First-principles data

| crystal | space group | theory | remark | result |
|---|---|---|---|---|
| BaPbO2 | Pbcm | r²SCAN+rVV10 | - | volume of the unit cell 337.6 Å³; number of formula units Z 4 |
| AlGa$_{3}$O$_{6}$ | R3, #146 | DFT-PBEsol | - | unit cell volume (hexagonal axes) 289.2 Å³; number of atoms in the cell 30 |
| V5Ni | P-1 | DFT-PBEsol | - | unit cell volume 74.90 Å³; number of atoms in the cell 6 |
| Rh$_{6}$TaV | P4/mmm, #123 | DFT (LDA) | - | volume of the unit cell (8 atoms) 108.2 Å³ |
| Ga$_{2}$AuAgSe$_{4}$ | I-4, #82 | DFT-r2SCAN | - | volume of the conventional unit cell (16 atoms) 394.7 Å³; volume per atom 24.67 Å³ |
| HfAgZn | P4/nmm | OFR2 | - | unit cell volume 103.9 Å³; number of atoms in the cell 6; volume per atom 17.32 Å³ |
| HfCaSe$_{3}$ | Pnma, #62 | DFT-r2SCAN | - | volume of the conventional unit cell (Z = 4) 495.4 Å³ |
| NiRuW$_{2}$ | I4/mmm, #139 | DFT-PBEsol | - | unit cell volume (Z = 2) 110.0 Å³; volume per atom 13.75 Å³ |
| Nb2WCN2 | P3m1 | DFT-PBE | - | volume of the unit cell 65.04 Å³; number of atoms in the cell 6 |
| Mo$_{2}$W$_{2}$GeSi$_{7}$ | P4mm, #99 | rev-vdW-DF2 | - | volume of the conventional unit cell 166.9 Å³; number of atoms in the cell 12 |
| Al2Ga2P2AsSb | Pmm2 | DFT-HSE06 | - | unit cell volume (8 atoms) 184.3 Å³; volume per atom 23.03 Å³ |
| ScCuRbSe$_{3}$ | Cmcm, #63 | r²SCAN+rVV10 | - | unit-cell volume 597.4 Å³; number of atoms in the cell 24; volume per atom 24.89 Å³ |
| Tl$_{2}$PdF$_{6}$ | P-3m1, #164 | DFT-r2SCAN | - | cell volume (9 atoms) 141.6 Å³; volume per atom 15.73 Å³ |
| ZrAlPbLaO$_{6}$ | F-43m, #216 | DFT-PBE | - | volume of the conventional unit cell (Z = 4) 508.6 Å³ |
| AuSr$_{2}$Sb | Fm-3m, #225 | DFT-HSE06 | - | unit cell volume 494.4 Å³; number of formula units Z 4 |
| SrNbO2 | P-1 | DFT-r2SCAN | - | volume of the unit cell 628.4 Å³; number of atoms in the cell 40 |
| GaPtMn | P6$_{3}$/mmc, #194 | optB86b-vdW | - | unit cell volume (Z = 2) 87.00 Å³ |
| SnZnRb$_{2}$Te$_{4}$ | I-42m, #121 | DFT-r2SCAN | - | conventional cell volume 576.0 Å³; number of atoms in the cell 16; volume per atom 36.00 Å³ |
| SrC$_{6}$Cl | P-3m1, #164 | DFT-r2SCAN | - | conventional cell volume (Z = 2) 232.6 Å³ |
| SnTiSe$_{4}$ | P2/m, #10 | PBE+D3(BJ) | - | unit cell volume 140.3 Å³; number of formula units Z 1 |
| CdCl2-type manganese(II) chloride | - | rev-vdW-DF2 | not the ground state | cell volume V (hexagonal axes) 201.8 Å³; number of formula units Z 3; volume per atom 22.42 Å³ |
| In$_{4}$P$_{3}$As | R3m, #160 | DFT-PBEsol | - | unit cell volume (hexagonal axes) 625.6 Å³; number of atoms in the cell 24 |
| GaInZn$_{2}$ | P4/mmm, #123 | DFT-r2SCAN | - | unit-cell volume (4 atoms) 72.57 Å³; volume per atom 18.14 Å³ |
| Al$_{4}$Pt$_{2}$W | R-3m, #166 | DFT-HSE06 | - | cell volume V (hexagonal axes) 327.1 Å³; number of atoms in the cell 21; volume per atom 15.57 Å³ |